DFT results

At the r2SCAN level, Ti3SnC2 MAX phase in P63/mmc shows a magnetic moment of 0.00 μB/formula unit. According to r²SCAN+U, NiHgF5 in C2/c has a total spin moment per formula unit of 0.00 μB. At the HSE06+D3(BJ) level, Mn2PbBr6 in C2/m (remark: other calculations of this phase find no net moment) shows a total spin moment per formula unit of 10.00 μB. According to r²SCAN+rVV10, IrTa9Sb2 in I4/mmm has a total magnetic moment of 0.00 μB per formula unit. At the r2SCAN level, VNbTi2 in Imm2 shows a total spin moment per formula unit of 0.00 μB. According to HSE06, CoNi2Cs2S4 in Fmmm (remark: another spin order may be lower) has a net magnetic moment per formula unit of 1.00 μB. According to r2SCAN, Ga4Co2Zr3 in P-6 has a total spin moment per formula unit of 0.00 μB. At the PBEsol level, Ni3Fe2Mn in P4/nmm (remark: another spin order may be lower) shows a magnetic moment per formula unit of 8.38 μB. At the vdW-DF level, Ni4P2O9 in Pnma (remark: another spin order may be lower) shows a net magnetic moment of 7.79 μB/formula unit. At the r2SCAN level, V3Th2AgO12 in I41/amd shows a net moment of 0.00 μB/formula unit. At the PBEsol level, zircon-type VTmO4 (remark: 4f moments left out) shows a total magnetic moment of 0.00 μB/formula unit. According to r²SCAN+rVV10, SnOF2 in Pnma has a total magnetic moment of 0.00 μB/formula unit. According to r²SCAN+rVV10, Be3Hg2Se3 in Pmm2 has a total magnetic moment of 0.00 μB/formula unit. According to r2SCAN, RuPrGe in P4/nmm (remark: other calculations of this phase find no net moment) has a magnetic moment of 2.76 μB per formula unit. At the r2SCAN level, PdMn2Sc3Ge3 in Amm2 (remark: not the ground state) shows a total magnetic moment per formula unit of 7.65 μB. At the r²SCAN+U+rVV10 level, In5Ti2Cl12 in C2/m shows a net magnetic moment of 0.00 μB/formula unit. According to PBEsol, Rh3Fe in P63/mmc (remark: other calculations of this phase find no net moment) has a magnetic moment of 3.20 μB/formula unit. According to r2SCAN, GdCo2 in Fd-3m has a magnetic moment per formula unit of 5.11 μB. At the r2SCAN level, Ni4Sr3Li3N4 in Immm (remark: the magnetic order is undecided) shows a net magnetic moment of 0.00 μB/formula unit. According to HSE06, TiLuNa3O5 in C2 has a total spin moment of 0.00 μB per formula unit. At the r2SCAN level, Zn2NCl in Pna21 shows a net moment of 0.00 μB per formula unit. According to r2SCAN, TlGd2 in P63/mmc has a magnetic moment per formula unit of 0.00 μB. At the r2SCAN level, Fe2Mn2Ge in I4/mmm shows a total magnetic moment of 0.00 μB/formula unit. At the r2SCAN level, KAl(SO4)2 in P-3m1 shows a total magnetic moment of 0.00 μB per formula unit. At the PBEsol level, TlSmSe2 in R-3m (remark: other calculations of this phase find no net moment) shows a net magnetic moment of 5.08 μB per formula unit. At the r2SCAN level, WC-type ZrTe shows a net moment of 0.00 μB/formula unit. At the PBEsol level, FeMn2Si in F-43m (remark: not the ground state; doubtful) shows a net moment of 2.03 μB/formula unit. At the r2SCAN level, NiTcH2 in R-3m shows a net magnetic moment per formula unit of 0.00 μB. At the r²SCAN+U level, MnFeP2O8 in Pmn21 shows a total magnetic moment per formula unit of 0.00 μB. According to r2SCAN, LuPdZn2 in Cmcm has a net moment of 0.00 μB/formula unit. At the LDA level, VHfSe4 in Cmmm (remark: another spin order may be lower) shows a magnetic moment of 1.03 μB per formula unit. At the PBEsol level, NiFe4 in I4/m shows a total magnetic moment of 10.80 μB/formula unit.